DFT results

Compound & Symmetry & Method & Result \\
\hline
SrMgF$_{4}$ & P4/mmm & DFT (PBE) & unit cell volume (Z = 1) 81.10 Å³ \\
Bi$_{2}$Zr$_{2}$S$_{7}$ & R$\bar{3}$m & r2SCAN+rVV10 & unit cell volume (hexagonal axes) 805.2 Å³; number of formula units Z 3; volume per atom 24.40 Å³ \\
Sn$_{4}$SSe$_{2}$Te & Pm & rev-vdW-DF2 & unit cell volume 224.7 Å³; number of atoms in the cell 8 \\
C$_{16}$Cl$_{8}$N$_{2}$ & P$\bar{1}$ & rVV10 & unit cell volume 406.1 Å³; number of formula units Z 1 \\
CaAl$_{4}$O$_{7}$ & C2/c & r2SCAN+rVV10 & unit cell volume 591.8 Å³; number of atoms in the cell 48 \\
ZrTiO$_{4}$ & Cm & rigid-ion Morse (force field) & unit cell volume (24 atoms) 328.1 Å³; volume per atom 13.67 Å³ \\
SrNi$_{3}$Mn$_{4}$O$_{12}$ & Im$\bar{3}$ & PBE+U & unit cell volume (40 atoms) 405.6 Å³ \\
Ta2NbW2Mo4 & C2/m & PET-OMat-S (machine-learned potential) & unit cell volume 298.9 Å³; number of formula units Z 2 \\
Cs2CO3 & P21/c & r2SCAN+D4 & unit cell volume (Z = 4) 500.9 Å³; volume per atom 20.87 Å³ \\
MgZn$_{6}$Ga$_{6}$ & P6/mmm & r2SCAN meta-GGA & unit cell volume 215.4 Å³; number of atoms in the cell 13 \\
MnFeSn$_{4}$ & P4/m & r2SCAN meta-GGA & unit cell volume 243.0 Å³; number of atoms in the cell 12 \\
ScTiSnC & P$\bar{3}$m1 & r2SCAN meta-GGA & unit cell volume (8 atoms) 131.8 Å³ \\
Cr2Nb3N5 & P-6m2 & DFT-LDA & unit cell volume 94.47 Å³; number of formula units Z 1 \\
Ta$_{3}$Cu$_{2}$ & I4/mmm & mBEEF & unit cell volume 151.4 Å³; number of formula units Z 2 \\
C$_{8}$H$_{12}$N$_{2}$S$_{4}$ & P2$_{1}$/c & r2SCAN+rVV10 & unit cell volume (Z = 2) 547.6 Å³ \\
NbAs & Fm-3m & DFT (PBEsol) & unit cell volume (8 atoms) 141.8 Å³ \\
Ca$_{4}$HgSn$_{2}$ & R$\bar{3}$m & DFT (PBEsol) & unit cell volume (hexagonal axes) 637.4 Å³; number of formula units Z 3 \\
HfAg2 & P4/nmm & HSE06 hybrid DFT & unit cell volume (Z = 2) 116.0 Å³; volume per atom 19.34 Å³ \\
HfCo$_{2}$Cu & P3m1 & DFT (PBEsol) & unit cell volume (4 atoms) 53.40 Å³ \\
Cu$_{5}$Zn$_{4}$Al & R$\bar{3}$m & r2SCAN meta-GGA & unit cell volume (hexagonal axes) 375.6 Å³; number of atoms in the cell 30; volume per atom 12.52 Å³ \\
BaCa$_{2}$S$_{3}$ & Immm & r2SCAN meta-GGA & unit cell volume (12 atoms) 318.8 Å³ \\
LaAlSc$_{2}$O$_{6}$ & P$\bar{3}$m1 & DFT (PBE) & unit cell volume 133.5 Å³; number of formula units Z 1; volume per atom 13.35 Å³ \\
Hf$_{4}$Pd$_{4}$BiSb$_{3}$ & Fmm2 & rVV10 & unit cell volume 1130 Å³; number of formula units Z 4 \\
LaPtAl$_{4}$Ge$_{2}$ & R$\bar{3}$m & HSE12 & unit cell volume (hexagonal axes) 489.6 Å³; number of formula units Z 3; volume per atom 20.40 Å³ \\